Computed values

Cu₅As (Cmmm)
functional: r²SCAN
formation enthalpy: 0.03 eV atom⁻¹

V₂AmO₅ (Pmmn)
functional: r2SCAN+U
Am-projected spin moment magnitude from a calculation with spin-orbit coupling: 5.55 μ_B
V-projected spin moment magnitude from a calculation with spin-orbit coupling: 0.99 μ_B
spin contribution to the total magnetic moment with SOC: 8.85 μB per formula unit

C₈H₂₀N₂O₁₀ (P2₁/c)
functional: r2SCAN+rVV10
hole effective mass at 16° from [10−1]: 10 m0
hole effective mass along the b axis: 22 m0

chalcopyrite AlCuS₂, +6.75% shear, axes [100] and [001]
functional: PBEsol+D3(BJ)
remark: doubtful: the result may have an error that comes from the set-up or the analysis
me*: 0.28 m0
expt.: unstrained AlCuS2 (I-42d): electron mass 0.12 m_e (single crystal, exciton reflectivity analysis)

CuLaMgP₂ (P3m1), -0.8% equibiaxial strain in (11-20)
functional: DFT-LDA
atomic volume: 19.3 Å³ per atom

Ga₃NiNb₂ (P6₃/mmc)
functional: r²SCAN
⟨V_Bader⟩(Nb): 15.8 Å3
⟨V_Bader⟩(Ni): 13.5 Å3
⟨V_Bader⟩(Ga): 14.0 Å3

Ba₀.₅Ca₀.₅Zr₀.₂₅Sn₀.₇₅O₃/PbZr₀.₅Ti₀.₅O₃ heterojunction (substrate: PbZr₀.₅Ti₀.₅O₃(001))
functional: a dielectric-dependent hybrid+SOC
remark: this method failed a lab check: barrier for electrons
conduction band offset ΔEc (positive if lower in Ba₀.₅Ca₀.₅Zr₀.₂₅Sn₀.₇₅O₃): -0.468 eV

Zr4S7Se (Cm), sheet, 2 layers
functional: rVV10
cleavage energy: 0.41 J/m2

iridarsenite (IrAs2) (P21/c), holes
functional: HSE06+SOC
highest power factor normalised by the relaxation time at room temperature with a Seebeck coefficient of magnitude no less than 100 microvolts per K: 26 ×10¹⁰ W/(m K² s)

AgRhSr₅ (P2₁/m)
functional: r²SCAN
plasma energy ħω_p: 1.87 eV
Fermi-surface rms average of vF: 3.23 ×10⁵ m/s
ρ0 × λ: 48.5 ×10⁻¹⁶ Ω m²
smallest intraband plasma frequency: 1.57 eV
maximum plasma frequency: 2.04 eV
ρλ product along the best axis: 41.2 ×10⁻¹⁶ Ω m²

Ir₃La₇ (P6₃mc), point defect Vac(La)⁰ (site 3 of 3), 40-atom supercell
functional: r²SCAN
density of states within about 0.4 eV of the Fermi energy: 1.008 states/eV per atom

BiGd₃O₄Br₄ (Amm2)
functional: r2SCAN+rVV10
me*: 11.00 m0

Magnéli phase V₄O₇
functional: r2SCAN+U
magnetic moment per atom: 0.55 μ_B/atom

NiMgSiO₄ (Pnma)
functional: r2SCAN+U and HSE06
ε∞: 3.07
ε0 − ε∞: 3.93
refractive index (RI): 1.75
birefringence magnitude: 0.102
sub-bandgap reflectance: 0.075
electronic polarisability: 7.00 Å³ per formula unit

AlLiCa (P-62m)
functional: PET-OMat-S (machine-learned potential)
remark: doubtful: it relaxed to a cell whose proportions differ from the given one's by over 8%
atomic volume: 25.1 Å³ per atom

InAu₄Y₅ (P4/mmm)
functional: r²SCAN
formation enthalpy: -0.85 eV atom⁻¹